With r2SCAN+rVV10, we obtain for Mn₂InTiTe₅ (P3, trigonal) a density of 5.49 g/cm³, an energy above competing phases of 54 meV/atom, a cohesive energy of 3.57 eV/atom and a states at Fermi level of 0.29 per eV per atom.